Simulation summary

NbRh2Zn (space group I4/mmm) / DFT (r2SCAN) / net moment 0.00 μB per formula unit
CuAl2O4 (space group Fd-3m) / TPSS / total spin moment per formula unit 1.00 μB
(OF2)(SF6) (space group Cm) / r2SCAN+rVV10 / total magnetic moment 0.00 μB/formula unit
NaNiGeO4 (space group P212121) / DFT (r2SCAN) / magnetic moment per formula unit 0.00 μB
SrAu2GeS4 (space group I222) / r2SCAN+rVV10 / total spin moment per formula unit 0.00 μB
K2Ca3Ge8 (space group C2/m) / DFT (r2SCAN) / total spin moment 0.00 μB per formula unit
antifluorite Li2O / DFT (r2SCAN) / net moment per formula unit 0.00 μB
VSSe (space group P63mc) / DFT (PBEsol) (remark: other calculations of this phase find no net moment) / magnetic moment 0.77 μB per formula unit
Sr2Co2O5 (space group P4/mmm) / rVV10 (remark: other calculations of this phase find no net moment) / total spin moment 5.07 μB per formula unit
Hf3Ni2Be7 (space group R-3m) / DFT (r2SCAN) / magnetic moment 1.95 μB per formula unit
Y2GdScS6 (space group C2/m) / DFT (r2SCAN) (remark: another spin order may be lower) / total magnetic moment 7.0 μB/formula unit
L12 Pd3Fe / DFT (PBE) (remark: doubtful) / total magnetic moment per formula unit 4.28 μB